Simulation summary

[r2SCAN meta-GGA] orthorhombic B4Eu2Rh5 (010) surface (Fmmm), terminated by half a layer of Eu2Rh over 2 B: perpendicular relaxation of the outermost europium atoms away from the slab's central plane = -0.04 Å, perpendicular relaxation of the outermost rhodium atoms away from the slab's central plane = -0.10 Å
[HSE06 hybrid DFT] VNiSi (P63/mmc): density of electronic states g(E) within roughly 0.4 eV on either side of the Fermi level = 0.547 states/eV per atom
[r2SCAN meta-GGA] Li3ZrV2Se6 (C2/m): hole eff. mass (10° from a) = 1.4 mₑ, hole effective mass along b = 3.0 mₑ, effective mass of holes at 10° to the ab-plane normal = 4.5 mₑ
[r2SCAN meta-GGA] CaV4O8 (Cm), (001) surface, ending in O over O and V: vacuum work function = 5.11 eV
[r2SCAN meta-GGA] wurtzite ZnO (P63mc): calculated density = 5.72 g cm⁻³, ΔE vs. competing phases = -971 meV per atom, cohesive energy of the solid = 3.79 eV/atom [observed: density 5.606 g/cm³ (bulk), cohesive energy 728.18 kJ/mol (atomisation enthalpy at 298 K)]
[r2SCAN + SOC] tetragonal molybdenum digermanide (remark: The undoped crystal's own electrons and holes change the coefficient by 10 μV/K or more up to 10²⁰ per cm³ at 300 K, up to 10²¹ at 600 K and up to 10²¹ at 900 K, and the second set's often at heavier doping and lower temperature too. Those values, of which some even have their sign reversed, hang on the overlap, and on giving electrons and holes the same relaxation time. HSE06 gives these bands no gap): intrinsic electrical conductivity in the a direction divided by the relaxation time at 300 K = 80 ×10¹⁸ per Ω m s, intrinsic electrical conductivity in the a direction divided by the relaxation time at 600 K = 85 ×10¹⁸ per Ω m s, intrinsic electrical conductivity in the a direction divided by the relaxation time at 900 K = 94 ×10¹⁸ per Ω m s, ratio of c-axis electrical conductivity to relaxation time at 300 K without doping = 130 ×10¹⁸ per Ω m s, ratio of c-axis electrical conductivity to relaxation time at 600 K without doping = 140 ×10¹⁸ per Ω m s, ratio of c-axis electrical conductivity to relaxation time at 900 K without doping = 160 ×10¹⁸ per Ω m s
[r2SCAN+rVV10 with HSE06 band edges] TiN(100) (Fm-3m) on a TiPtSn(100) (F-43m) substrate, coincidence cell 2 (remark: this method failed a lab check: a barrier's change between two metals on one substrate): Schottky barrier Φ_n = 0.681 eV, Schottky barrier Φ_p = 0.525 eV
[DFT (PBEsol)] monoclinic AgBi3O6 (P2/m), lattice parameters set to CuBi3O6 values: lowest zone-center optical phonon frequency (negative if imaginary) = 63.53 cm^-1
[r2SCAN meta-GGA] tetragonal Ga2IrSc2 (P4/mbm): interband contribution to ε_2 at 0.5 eV = 44, interband contribution to ε_2 at 0.75 eV = 34, interband contribution to ε_2 at 1 eV = 25, interband contribution to ε_2 at 1.25 eV = 18, interband contribution to ε_2 at 1.5 eV = 16, interband contribution to ε_2 at 2 eV = 13
[r2SCAN+rVV10] SrCeCuSe4 (P21/m): total magnetic moment per atom = 0.00 Bohr magnetons per atom
[r2SCAN+rVV10] LaSe2 (P21/c): phonon cutoff frequency = 206 cm^-1, phonon band centre = 125 cm^-1, Debye temperature θ_D from the average phonon frequency = 240 K, widest gap in the phonon density of states = 0 cm^-1, vibrational energy at 0 K = 23.3 meV per atom, specific isochoric heat capacity c_v at T = 298 K = 0.244 J/(g K)
[r2SCAN meta-GGA] CaNi2Pd (R-3m): average Bader charge of Ca = 1.33 e, average Bader charge of Ni = -0.32 e, average Bader charge of Pd = -0.70 e
[DD-RSH-CAM] orthorhombic ordered MgSe0.8S0.2 (Immm), vacancy on the sulfur sublattice (VS) (remark: further charges may be stable): (+2/+1) CTL above the VBM = 2.30 eV, (+2/+1) CTL below the CBM = 0.84 eV, (+1/0) CTL above the VBM = 2.49 eV, (+1/0) CTL below the CBM = 0.66 eV
[r2SCAN+rVV10 with HSE06 band edges] film of CsF(110) (Fm-3m) on K2S3(100) (Cmc21): VBO (CsF − K2S3) = -2.66 eV, CBO (CsF − K2S3) = 2.32 eV
[r2SCAN+rVV10] triclinic C20H14ClNO4 (P-1): E_hull = 255 meV per atom, cohesive energy of the solid = 5.30 eV/atom, calculated density = 1.55 g cm⁻³
[r2SCAN+rVV10] rhombohedral Ag3Se8Sn3 (R-3m): total m_s (with SOC) = 0.72 μB per formula unit